Simulation summary

When Ba₅Mg₄In (space group #123) is calculated with r2SCAN meta-GGA, the main component Vzz of the EFG tensor at In is -5.04 ×10²¹ V/m², the EFG asymmetry (In) is 0.00, the magnitude of the In quadrupole coupling constant is 94.1 MHz and the highest NQR transition frequency for In is 15.7 MHz.